With PBEsol+DMFT, we obtain for tetragonal Co4Pt5 (I4/mmm, #139) an electronic heat capacity coefficient γ of 131.94 mJ/(mol K²).
With r²SCAN, we obtain for tetragonal Ni2AgZn9 (P4/mmm, #123) an energy above hull of 57 meV/atom, a cohesive energy of 2.23 eV/atom, a states at Fermi level of 0.29 per eV per atom, an unenhanced Sommerfeld coefficient of 8.2 mJ/(mol K²) and a density of 8.46 g/cm³.
With r²SCAN, we obtain for TiNbMoGa (P4mm) an energy above hull of 27 meV/atom, a cohesive energy of 5.25 eV/atom, a states at Fermi level of 0.38 per eV per atom, an unenhanced Sommerfeld coefficient of 3.56 mJ/(mol K²) and a density of 7.88 g/cm³.
Calculations on monoclinic Ba2Mn2As2O (C2/m, #12) with r²SCAN yield an isochoric heat capacity (50 K) of 60.2 J/(mol K), an isochoric heat capacity (100 K) of 116.2 J/(mol K), an isochoric heat capacity (200 K) of 153.3 J/(mol K), an isochoric heat capacity (298 K) of 163.8 J/(mol K), an isochoric heat capacity (600 K) of 171.5 J/(mol K) and an isochoric heat capacity (1000 K) of 173.6 J/(mol K).
With r²SCAN, we obtain for Ni2Al3 with 2/12 substitution of Al atoms by Pb (remark: it fails the test of stability) a volume change on forming from the elements of -5.00 %, a heat of formation of -0.455 eV/atom and an energy above competing phases of 0.13 eV/atom.
Calculations on glassy SiO2–B2O3–Y2O3–Al2O3 (66.7 mol% SiO2, 14.7 mol% B2O3, 12 mol% Y2O3, 6.7 mol% Al2O3) with r2SCAN+rVV10 (remark: a learned potential made the glass) yield a vibrational entropy at 300 K of 1.84 k_B per atom and a zero-point energy of 101 meV/atom.
Calculations on glassy Ga2O3–SiO2–WO3 (34.2 mol% Ga2O3, 40.3 mol% SiO2, 25.5 mol% WO3) with r2SCAN+rVV10 (remark: a learned potential made the glass) yield a vibrational entropy at 300 K of 2.24 k_B per atom and a zero-point energy of 82.6 meV/atom.
With r2SCAN+U, we obtain for ilmenite-type manganese metagermanate (MnGeO3) a bulk modulus at 300 K of 173 GPa, a heat capacity at constant pressure at 300 K of 94.5 J/(mol K) and a specific heat at 300 K of 0.538 J/(g K).